compound, space group, theory, result
Fe₉V₃O₁₆, "P2/m, no. 10", r2SCAN+U, cell volume (28 atoms) 301.3 Å³; volume per atom 10.76 Å³
Ge₂AlTaO₆, "P4/mmm, no. 123", MACE-MPA-0 (machine-learned potential), cell volume (Z = 1) 119.5 Å³
Tl2S, P-3m1, HSE06+D3, cell volume (Z = 1) 86.85 Å³
Hf2SnSe6, R-3, r2SCAN+D3(BJ), cell volume (hexagonal axes) 699.5 Å³; number of formula units Z 3; volume per atom 25.91 Å³
Fe₄MnGa₅, "P4/mmm, no. 123", MACE-MPA-0 (machine-learned potential), cell volume (Z = 1) 127.7 Å³
Zr₃Nb₂O₁₀, "C2/m, no. 12", MACE-MPA-0 (machine-learned potential), cell volume (30 atoms) 332.3 Å³
MnCoPtNi, "Pmmm, no. 47", MACE-MPA-0 (machine-learned potential), cell volume 51.43 Å³; number of formula units Z 1; volume per atom 12.86 Å³
Al₂TaNbO₈, "Cm, no. 8", PBEsol, cell volume 282.8 Å³; number of formula units Z 2; volume per atom 11.78 Å³
ordered PdTe₀.₂₅Se₀.₂₅S₁.₅, "P1, no. 1", PBEsol, cell volume 237.1 Å³; number of atoms in the cell 12
Rb₂TlCu₂Cl₆, "P-1, no. 2", r2SCAN+rVV10, cell volume (Z = 2) 630.3 Å³
LiBaSb, "P4/nmm, no. 129", PBEsol, cell volume 179.4 Å³; number of atoms in the cell 6; volume per atom 29.90 Å³
CaRu₂SiAs, "I4mm, no. 107", r2SCAN, cell volume 173.2 Å³; number of atoms in the cell 10